Simulation summary

Crystal; Symmetry; Theory; Result
La2SnS5; Pbam, no. 55; r2SCAN+rVV10; "shear modulus 40 GPa; Young's modulus 104 GPa"
CrRu3; Imm2, no. 44; DFT (r2SCAN); "shear modulus 156 GPa; Young's modulus 390 GPa; Poisson ratio 0.25; density 11 g/cm³; hydrostatic bulk modulus 264 GPa; universal anisotropy index 0.06"
Hf3Al4C6; R-3m, no. 166; DFT (r2SCAN); "shear modulus 151 GPa; Young's modulus 364 GPa"
PbSb2O6; P-31m; DFT (r2SCAN); "shear modulus 48 GPa; Young's modulus 124 GPa"
Lu4Zr3O12; P-1, no. 2; DFT (r2SCAN); "shear modulus 79.7 GPa; Young's modulus 209 GPa; Poisson ratio 0.31; density 8.04 g/cm³; hydrostatic bulk modulus 180 GPa; universal anisotropy index 0.43"
Rb3Au3Sb2; R-3m, no. 166; r2SCAN+rVV10; "shear modulus 9.6 GPa; Young's modulus 25.3 GPa; Poisson ratio 0.31; density 7.02 g/cm³; hydrostatic bulk modulus 22.0 GPa; universal anisotropy index 1.8"
Pd2AuGa; P4/mmm; DFT (r2SCAN); "shear modulus 43.5 GPa; Young's modulus 120 GPa; Poisson ratio 0.38; density 13.1 g/cm³; hydrostatic bulk modulus 165 GPa; universal anisotropy index 0.87"
Ti4RuCu; P4/mmm, no. 123; DFT (r2SCAN); "shear modulus 73.9 GPa; Young's modulus 191 GPa; Poisson ratio 0.29; density 6.46 g/cm³; hydrostatic bulk modulus 149 GPa; universal anisotropy index 0.33"
CaMgGa2; Pnma, no. 62; DFT (r2SCAN); "shear modulus 31.0 GPa; Young's modulus 76.0 GPa; Poisson ratio 0.23; density 3.70 g/cm³; hydrostatic bulk modulus 45.9 GPa; universal anisotropy index 0.43"
YCo3O6; C2/m, no. 12; DFT (r2SCAN); "shear modulus 95 GPa; Young's modulus 240 GPa"
Zr3Ti3SiAs2; P-62m, no. 189; DFT (r2SCAN); "shear modulus 90.4 GPa; Young's modulus 225 GPa; Poisson ratio 0.24; density 6.24 g/cm³; hydrostatic bulk modulus 146 GPa; universal anisotropy index 0.07"
double perovskite Sr2CaTeO6; -; DFT (r2SCAN); "shear modulus 64.6 GPa; Young's modulus 165 GPa; Poisson ratio 0.27; density 5.23 g/cm³; hydrostatic bulk modulus 121 GPa; universal anisotropy index 0.18"
Sc2(CN2)3 (scandium carbodiimide); R-3c, no. 167; DFT (r2SCAN); "shear modulus 32 GPa; Young's modulus 85 GPa"
NbCrMnAl; F-43m, no. 216; DFT (r2SCAN); "shear modulus 108 GPa; Young's modulus 269 GPa; Poisson ratio 0.24; density 6.77 g/cm³; hydrostatic bulk modulus 175 GPa; universal anisotropy index 0.09"
BaRuAs; P4/nmm, no. 129; r2SCAN+rVV10; "shear modulus 19.0 GPa; Young's modulus 48.2 GPa; Poisson ratio 0.27; density 6.08 g/cm³; hydrostatic bulk modulus 28.8 GPa; universal anisotropy index 8.1"
BaCrF4; I4/mcm; r2SCAN+U; "shear modulus 19.1 GPa; Young's modulus 51.9 GPa; Poisson ratio 0.36; density 4.34 g/cm³; hydrostatic bulk modulus 59.5 GPa; universal anisotropy index 0.36"